DFT results

When lanthanum manganite (LaMnO$_3$) (C2/c) is calculated with r2SCAN+U+rVV10, the volume of the conventional unit cell is 239.4 Å³ and the number of atoms in the cell is 20.

We ran r2SCAN+rVV10 on TaI2Br3 (C2/m) and found that its volume of the conventional unit cell is 823.2 Å³ and its number of formula units Z is 4.

We ran PBE on gamma-TiCu (P4/nmm) and found that its volume of the conventional unit cell is 57.78 Å³ and its number of formula units Z is 2.

We ran PBEsol on Ba$_2$PtF$_6$ (I4/mmm) and found that its volume of the conventional unit cell is 285.9 Å³ and its number of formula units Z is 2.

When ordered ZnSe$_{0.5}$Te$_{0.5}$ (I$\bar{4}$2d) is calculated with Stillinger-Weber (force field), the volume of the conventional unit cell is 409.7 Å³ and the number of atoms in the cell is 16.

When samarium oxyfluoride (SmOF) (R$\bar{3}$m) is calculated with SevenNet-l3i5 (machine-learned potential), the volume of the conventional unit cell (hexagonal axes, Z = 6) is 262.1 Å³.

We ran HSE06 on P$_4$N$_6$O (Pnnm) and found that its volume of the conventional unit cell (22 atoms) is 286.6 Å³.

We ran PBEsol on TiVWNbO$_8$ (Pmmm) and found that its volume of the conventional unit cell (Z = 1) is 128.5 Å³.